Task: estimate the r²SCAN+SOC result for tetragonal CoCeSb2 (space group P4/nmm) (remark: doubtful).
Answer: total magnetic moment 0.61 μB per formula unit

Q: What does r²SCAN+rVV10 give for orthorhombic InNaBr2 (space group Cmcm)?
A: The total magnetic moment is 0.00 μB per formula unit.

Task: estimate the PBE+U result for tetragonal FeNa2P2O7 (space group P-421m).
Answer: total magnetic moment 0.00 μB per formula unit

Task: estimate the r2SCAN result for monoclinic Bi2CeCaO6 (space group P2/m).
Answer: total magnetic moment 0.00 μB per formula unit

Task: estimate the r2SCAN result for rhombohedral BiSrO3 (space group R3).
Answer: total magnetic moment 0.00 μB per formula unit

Q: What does r2SCAN give for cubic LiFeO2 (lithium iron(III) oxide) (space group Fd-3m)?
A: The total magnetic moment is 5.0 μB per formula unit.

Q: What does r²SCAN+U give for CaMnTc2O6 (space group P42/nmc)?
A: The total magnetic moment is 0.00 μB per formula unit.

Task: estimate the r2SCAN result for orthorhombic CrCu2RbS4 (space group Ama2).
Answer: total magnetic moment 1.00 μB per formula unit